DFT results

Ba<sub>2</sub>BiF [I-42d]
functional: r²SCAN
unit cell volume (Z = 4): 561.4 Å³

Al<sub>4</sub>MnPt<sub>2</sub> [R-3m]
functional: SOGGA
unit cell volume (hexagonal axes): 309.6 Å³
number of formula units Z: 3